Crystal  Space group  Case  Method  Result
RhK₂Br₅  Cmcm  -  r2SCAN+rVV10 shifted to the HSE06 gap  calculated blueshift of the absorption onset from the bandgap 0.31 eV; direct absorption onset at α = 10 μm⁻¹ 2.37 eV; direct contribution to the absorption coefficient at 589 nm 0.48 per μm; ideal PCE at 0.5 μm absorber thickness (direct transitions only) 16.7 %
ordered Sn₀.₄Ge₀.₆Se₀.₄Te₀.₆  Imm2  uniaxial [001] strain of +3%, laterally clamped  DFT (r2SCAN)  elastic strain energy 2.677 meV per atom; uniaxial stress (tension positive) 0.961 GPa
Cd₄Mg₂S₃Se₃  P2/m  -  M06-2X  calculated maximum gap around the Fermi energy 3.945 eV; calculated energy gap between occupied and unoccupied states 3.945 eV
Nb4AlC3  P63/mmc  Al and Nb on each other's sites, charge: 0  DFT (r2SCAN)  formation energy of a close antisite pair 3.23 eV